Simulation summary

Formula & Symmetry & Method & Remark & Result \\
\hline
Gd$_3$RhAu$_2$In$_3$ & P$\bar{6}$2m, no. 189 & r2SCAN meta-GGA & - & unit cell volume 204.1 Å³; number of atoms in the cell 9 \\
ZrGe$_2$SiO$_8$ & Cmmm, no. 65 & MACE-MPA-0+D3(BJ) (machine-learned potential) & - & unit cell volume 238.1 Å³; number of atoms in the cell 24; volume per atom 9.921 Å³ \\
BiZn7O3F13 & P21/m & r2SCAN+rVV10 & - & unit cell volume (Z = 2) 560.6 Å³ \\
SrCd$_2$P$_2$ & C2/m, no. 12 & DFT (PBEsol) & - & unit cell volume 231.1 Å³; number of formula units Z 2 \\
TlRbSe & F$\bar{4}$3m, no. 216 & r2SCAN meta-GGA & - & unit cell volume 473.9 Å³; number of formula units Z 4; volume per atom 39.49 Å³ \\
Y$_5$ScRh$_3$Pd$_3$ & Imm2, no. 44 & PET-MAD-S 1.6 (machine-learned potential) & - & unit cell volume (Z = 2) 482.7 Å³; volume per atom 20.11 Å³ \\
B3 ZnO & - & AM05 & - & unit cell volume (Z = 4) 94.30 Å³ \\
wurtzite AlSb & P63mc & PET-OMat-S (machine-learned potential) & - & unit cell volume 120.9 Å³; number of atoms in the cell 4 \\
La$_8$Ga$_{16}$O$_{35}$Se & C2, no. 5 & r2SCANh & - & unit cell volume 1612 Å³; number of atoms in the cell 120 \\
C3H20Cl2N2O5Pt & P-1 & r2SCAN+D3(BJ) & - & unit cell volume 585.4 Å³; number of formula units Z 2; volume per atom 8.870 Å³ \\
K$_3$MgCoBiO$_6$ & C2, no. 5 & HSE06 hybrid DFT & - & unit cell volume (Z = 2) 326.8 Å³ \\
TaNbC & P3m1, no. 156 & PET-OMat-S (machine-learned potential) & - & unit cell volume 212.0 Å³; number of formula units Z 5 \\
RbBeInF4 & P21/m & r2SCAN meta-GGA & - & unit cell volume 256.9 Å³; number of atoms in the cell 14 \\
ZrMo$_2$Se$_8$ & P$\bar{3}$m1, no. 164 & DFT-LDA & - & unit cell volume (Z = 1) 288.1 Å³ \\
FeRh$_4$AuGa$_2$ & P4/mmm, no. 123 & r2SCAN meta-GGA & doubtful: it relaxed to a cell whose proportions differ from the given one's by over 8% & unit cell volume 112.9 Å³; number of atoms in the cell 8 \\
ZrVN$_2$ & P3m1, no. 156 & r2SCAN meta-GGA & - & unit cell volume (12 atoms) 124.9 Å³ \\
AlSiCN & Pmn2$_1$, no. 31 & r2SCAN meta-GGA & - & unit cell volume 83.12 Å³; number of formula units Z 2; volume per atom 10.39 Å³ \\
CaLa3Y2Te6 & C2/m & r2SCAN+rVV10 & - & unit cell volume (24 atoms) 759.4 Å³ \\
BaSrAuGa & Amm2, no. 38 & r2SCAN meta-GGA & - & unit cell volume 260.4 Å³; number of atoms in the cell 8 \\
ZrC & P6/mmm & DFT (PBEsol) & - & unit cell volume 79.52 Å³; number of atoms in the cell 6; volume per atom 13.25 Å³ \\
In$_2$Ga$_2$AlSb$_5$ & Imm2, no. 44 & r2SCANh & - & unit cell volume 622.0 Å³; number of formula units Z 2 \\
BeSe & P-3m1 & DFT-LDA & - & unit cell volume 70.15 Å³; number of formula units Z 2 \\
Hf3AlB4 & Pmmm & r2SCAN meta-GGA & - & unit cell volume (Z = 1) 95.12 Å³; volume per atom 11.89 Å³ \\
Ca5PbCl12 & C2/m & r2SCAN+rVV10 & - & unit cell volume 1005 Å³; number of formula units Z 2 \\
TaNbAs & P$\bar{3}$m1, no. 164 & DFT (PBE) & - & unit cell volume 107.9 Å³; number of formula units Z 2 \\
V$_2$CAs$_2$ & R$\bar{3}$m, no. 166 & rVV10 & - & unit cell volume (hexagonal axes) 229.7 Å³; number of formula units Z 3; volume per atom 15.31 Å³ \\
ZrNF & P-43m & SevenNet-0 (machine-learned potential) & - & unit cell volume 148.8 Å³; number of formula units Z 4 \\
In$_2$Sb$_2$AlP$_5$ & Cm, no. 8 & DFT (PBEsol) & - & unit cell volume (Z = 2) 491.5 Å³ \\
anti-NiAs-type NbN & - & DFT-LDA & - & unit cell volume 41.79 Å³; number of atoms in the cell 4; volume per atom 10.45 Å³ \\
FeSiN$_2$ & Cc, no. 9 & r2SCAN meta-GGA & - & unit cell volume 164.0 Å³; number of atoms in the cell 16 \\
RbKZn$_2$P$_2$ & P$\bar{3}$m1, no. 164 & vdW-DF3-opt2 & - & unit cell volume 148.0 Å³; number of atoms in the cell 6 \\
Li$_2$FeTiO$_4$ & Cm, no. 8 & r2SCAN+U & - & unit cell volume (Z = 2) 147.5 Å³ \\